Computed values

| Crystal | Space group | Method | Result |
|---|---|---|---|
| tetragonal Cs$_4$RbCuO$_2$Te | No. 123 | PBEsol+U | conventional cell volume (9 atoms) 318.9 Å³ |
| La4InGa3O12 | P-1 | HSE06 | unit cell volume (20 atoms) 248.3 Å³ |
| orthorhombic barium carbonate (BaCO$_3$) | No. 62 | SevenNet-l3i5 (machine-learned potential) | unit cell volume (20 atoms) 319.3 Å³; volume per atom 15.97 Å³ |
| orthorhombic perovskite scandium aluminate | - | r2SCAN | conventional cell volume (20 atoms) 185.6 Å³; volume per atom 9.280 Å³ |
| monoclinic WRu$_3$Si$_2$ | No. 11 | r2SCAN | conventional cell volume (12 atoms) 163.0 Å³ |
| hexagonal yttrium oxysulfide | No. 164 | PBEsol | cell volume 79.73 Å³; number of formula units Z 1 |
| In2C | P63/mmc | TM | volume of the conventional unit cell (6 atoms) 111.0 Å³ |
| tetragonal Au$_2$CdGeTe$_4$ | No. 82 | HSE06 | volume of the conventional unit cell 505.0 Å³; number of formula units Z 2 |